According to HISS, Ru6In5P (space group Immm, no. 71) has a theoretical band gap of 0.00 eV. At the HSE level, Li3AlMo2O6(AsO4)2 (space group P-1, no. 2) shows a theoretical band gap of 4.49 eV. At the HSE level, RhTi6N4 (space group Cmcm) shows a theoretical band gap of 0.00 eV. At the r²SCAN level, TbYO2(OH)2 (space group Pm) (remark: 4f levels left out) shows a theoretical band gap of 4.69 eV. At the r2SCAN+rVV10 level, SrPo4Te3 (space group P3121) (remark: without spin-orbit coupling) shows a theoretical band gap of 0.47 eV. According to r²SCAN, Sr6Pt2Ag (space group P-31m, no. 162) has a theoretical band gap of 0.00 eV. At the GGA-PBEsol level, ordered LaMo0.5W0.5N3 (space group R3, no. 146) (fixed Lu2MoWN6 cell) shows a theoretical band gap of 0.73 eV. According to HSE, La3Fe2P2N3 (space group I4/mmm, no. 139) has a theoretical band gap of 0.00 eV. At the r2SCANh level, Zn12SnGe5O24 (space group P1, no. 1) shows a theoretical band gap of 3.48 eV. At the HSE level, Pt7MoN16 (space group R-3) shows a theoretical band gap of 0.00 eV. At the HSE level, a random substitutional alloy of ZnSi0.25Ge0.75N2 (space group Pna21, no. 33) shows a theoretical band gap of 3.68 eV. At the r2SCAN+rVV10 level, Rb2RuBrCl5 (space group I4mm, no. 107) shows a theoretical band gap of 0.35 eV. At the HSE level, PbTe3 (space group Im-3m, no. 229) shows a theoretical band gap of 0.00 eV. At the an optimally tuned hybrid with spin-orbit coupling level, CdAsP (space group Pna21) shows a theoretical band gap of 1.89 eV. According to HSE, NaSrPbNbO6 (space group F-43m) has a theoretical band gap of 3.47 eV. At the HSE level, Ca(PF6)F (space group P-1) shows a theoretical band gap of 9.77 eV.